## SrCeV2O8 (P21/c, No. 14)
r2SCAN+U results
density: 4.72 g/cm³
energy above competing phases: 22 meV/atom

## Fe2GaAl (Pmmm, No. 47)
r2SCAN results
density: 6.67 g/cm³

## MgZn4Se5 (R-3m, No. 166)
r2SCAN results
density: 5.908 g/cm³
mean distance to the nearest neighbour: 2.667 Å
lattice constant a: 3.781 Å
lattice constant c: 46.35 Å
mean distance from the Se site to its 6 nearest neighbours: 2.675 Å

## Sr8Ni7H24 (Pm-3m, No. 221)
r2SCAN results
density: 4.72 g/cm³
energy above competing phases: 5 meV/atom
cohesive energy: 3.13 eV/atom
states at Fermi level: 0.14 per eV per atom

## a-SiO2–Al2O3–La2O3 (85.7 mol% SiO2, 9.1 mol% Al2O3, 5.1 mol% La2O3)
a learned potential results
density: 2.647 g/cm³
number density: 67.543 atoms/nm³
mean coordination of the cations: 4.265

## amorphous Al39Ta36Ti25 oxide
r2SCAN+rVV10 results
remark: a learned potential made the glass
density: 5.43 g/cm³

## FeCrO3 (R-3, No. 148)
r2SCAN+U results
density: 5.21 g/cm³
energy above competing phases: 5 meV/atom
lab value: FeCrO3 (R-3c): density = 5 g/cm³

## Ti2Mn3Ge (P63/mmc, No. 194)
r2SCAN results
density: 6.51 g/cm³
cohesive energy: 4.11 eV/atom
states at Fermi level: 0.58 per eV per atom

## Li8Au (I4/mmm, No. 139)
r2SCAN results
density: 2.59 g/cm³
energy above competing phases: 14 meV/atom
cohesive energy: 1.95 eV/atom
states at Fermi level: 0.39 per eV per atom

## CaCuNiTe3 (P3m1, No. 156)
r2SCAN results
density: 5.85 g/cm³
energy above competing phases: 227 meV/atom
cohesive energy: 3.43 eV/atom
states at Fermi level: 0.61 per eV per atom

## ilmenite-type CuVO3 (R-3, No. 148)
r2SCAN+U results
density: 5.35 g/cm³
energy above competing phases: 15 meV/atom

## chalcopyrite CuInS2 (I-42d)
r2SCAN results
density: 4.75 g/cm³
energy above competing phases: -42 meV/atom
cohesive energy: 3.69 eV/atom
lab value: density = 4.75 g/cm³ (chalcopyrite)

## Ba3Ni2O5 (Cmcm, No. 63)
r2SCAN+U results
density: 5.91 g/cm³
energy above competing phases: 54 meV/atom

## a-Si0.95Al0.05O1.34N0.42
r2SCAN+rVV10 results
remark: a learned potential made the glass
density: 2.50 g/cm³

## amorphous In85Sn15 oxide
r2SCAN+rVV10 results
remark: a learned potential made the glass
density: 6.94 g/cm³

## Ge3SiO8 (P-421m, No. 113)
r2SCAN results
density: 5.81 g/cm³
energy above competing phases: 49 meV/atom
cohesive energy: 5.32 eV/atom

## 1T-titanium(IV) sulfide (P-3m1, No. 164)
rev-vdW-DF2 results
density: 3.30 g/cm³
energy above competing phases: -18 meV/atom
states at Fermi level: 0.14 per eV per atom
lab value: density = 3.28 g/cm³

## zircon thorium orthogermanate
r2SCAN results
density: 7.07 g/cm³
energy above competing phases: -4 meV/atom
cohesive energy: 6.51 eV/atom
lab value: density = 7.16 g/cm³ (zircon (β), X-ray density)

## RuCo4Al2Si3 (Amm2, No. 38)
PBEsol results
density: 7.087 g/cm³
mean distance to the nearest neighbour: 2.401 Å
lattice constant a: 2.830 Å
lattice constant b: 3.966 Å
lattice constant c: 19.83 Å
mean distance from Al to its 8 nearest neighbours: 2.450 Å

## zinc(II) selenide (Fm-3m, No. 225)
r2SCAN+rVV10 results
density: 6.47 g/cm³
energy above competing phases: 285 meV/atom
cohesive energy: 2.74 eV/atom
states at Fermi level: 0.23 per eV per atom
lab value: ZnSe (F-43m): density = 5.16 g/cm³, cohesive energy = 125 kcal/mol

## Ba8Pt3P (R-3m, No. 166)
r2SCAN+rVV10 results
density: 5.18 g/cm³
energy above competing phases: 45 meV/atom
states at Fermi level: 0.53 per eV per atom

## Li4La3Au4 (Immm, No. 71)
r2SCAN results
density: 8.31 g/cm³
energy above competing phases: 7 meV/atom
cohesive energy: 3.53 eV/atom
states at Fermi level: 0.60 per eV per atom

## Na3BaNiBi5 (P4/nmm, No. 129)
r2SCAN+rVV10 results
density: 7.62 g/cm³
energy above competing phases: 54 meV/atom
cohesive energy: 2.74 eV/atom
states at Fermi level: 0.50 per eV per atom

## GeSi2O6 (C2, No. 5)
r2SCAN results
density: 3.22 g/cm³
energy above competing phases: 34 meV/atom
cohesive energy: 5.92 eV/atom